| Crystal | Space group | Case | Theory | Remark | Result |
|---|---|---|---|---|---|
| AlCrPd₆ | Cmmm, no. 65 | - | DFT-r2SCAN | metallic, and in good metals electrons carry most of the heat | K/G 3.06; longitudinal sound velocity vL 4.92 km/s; transverse speed of sound 2.35 km/s; average speed of sound 2.64 km/s; TD 321 K; κ_min 0.89 W/m-K |
| a-Nb₂₈.₅₇O₇₁.₄₃ | - | B interstitial (Bᵢ), arithmetic mean over sites | DFT-HSE06 | this method missed its lab check; a learned potential made the glass; only 3 of 6 sites gave a value | vertical trap level above the valence band edge for q = +2 → +3 2.37 eV; vertical transition level (+2 → +3), depth below the conduction band minimum 1.92 eV |
| BaSn₃Te₄ | Cmmm, no. 65 | - | r2SCAN + spin-orbit coupling | - | r2SCAN band gap with spin-orbit coupling 0.23 eV |
| BiGaAl2O6 | C2/c | - | DFT-r2SCAN | - | VB1–VB2 splitting 0.00 eV |
| NH₄(C₂HO₄)(C₂H₂O₄)·2H₂O | P1̄, no. 2 | - | r2SCAN+rVV10 | - | electron occupation of the 2p subshell per carbon atom 1.9; carbon 2p band centre (filled states only, valence band top at zero) -6.25 eV; electron occupation of the 1s subshell per hydrogen atom 0.4; hydrogen 1s band centre (filled states only, valence band top at zero) -7.07 eV; electron occupation of the 2p subshell per oxygen atom 4.8; oxygen 2p band centre (filled states only, valence band top at zero) -3.48 eV |
| CsFH | C2/m, no. 12 | 3 GPa | SOGGA | - | ε(0) 6 |
| AlAs₂Ba | Immm, no. 71 | - | r2SCAN+rVV10 | - | absorptive part of the interband relative permittivity at 0.5 eV 20; absorptive part of the interband relative permittivity at 0.75 eV 9.1; absorptive part of the interband relative permittivity at 1 eV 8.7; absorptive part of the interband relative permittivity at 1.25 eV 5.3; absorptive part of the interband relative permittivity at 1.5 eV 3.1; absorptive part of the interband relative permittivity at 2 eV 5.4 |
| LiUN2 | I41/amd | - | r2SCAN and HSE06 | - | highest polar LO phonon frequency 747 cm⁻¹ |
| BaS₃Sn | Pnma, no. 62 | Ba antisite on the Sn site (Ba_Sn) | r2SCAN+rVV10 with HSE06 band edges | further charges may be stable | unpaired-spin count for q = 0 0.00; unpaired-spin count for q = -1 1; unpaired-spin count for q = -2 0.00 |
| (110)-oriented Mo₄Si₃Ta surface | I4/mcm, no. 140 | - | DFT-r2SCAN | - | WF 4.8 eV |
| U20Si16C3 | P6/mmm | - | DFT-r2SCAN | - | magnetic moment at the C site -0.13 Bohr magnetons |
| CsWCl6 | C2/c | - | r2SCAN+U+rVV10 shifted to the HSE06 gap | - | calculated excess of the optical onset over the energy gap 0.19 eV; absorption threshold for vertical transitions at α = 10 μm⁻¹ 2.62 eV; direct absorption coefficient at 589 nm 0.35 per μm; η_max of an ideal 0.5 μm thick solar cell (direct transitions only) 16.1 % |